Calculations on orthorhombic MnCoFe (space group No. 62) (+1% uniaxial strain along [010]) with DFT-r2SCAN yield a cell length a of 4.235 Å, a lattice parameter b of 3.903 Å, a lattice parameter c of 7.306 Å, a ρ_calc of 9.336 g/cc, a mean distance to the closest neighbouring atom of 2.402 Å and a shortest Fe–neighbor distance in the first coordination shell of 2.397 Å.

With DFT-PBEsol, we obtain for monoclinic CoCuP2O7 (space group No. 5) (at 4 GPa) a cell length a of 6.448 Å, a lattice parameter b of 8.123 Å, a lattice parameter c of 4.460 Å, a ρ_calc of 4.344 g/cc, a mean distance to the closest neighbouring atom of 1.612 Å and a shortest Co–neighbor distance in the first coordination shell of 1.945 Å.

Calculations on tetragonal Al4CoIr5 (space group No. 123) (+1% biaxial strain in the (001) plane) with DFT-PBEsol yield a cell length a of 3.001 Å, a lattice parameter c of 14.82 Å, a ρ_calc of 14.04 g/cc, a mean distance to the closest neighbouring atom of 2.570 Å, a shortest Al–neighbor distance in the first coordination shell of 2.551 Å and a distance from Al to its farthest first-shell neighbor of 3.015 Å.

Calculations on tetragonal Ni2LuB2C (space group No. 139) with vdW-DF2 yield a cell length a of 3.551 Å and a lattice parameter c of 10.676 Å. In experiments on Ni2LuB2C (I4/mmm), a = 3.463 Å (298 K).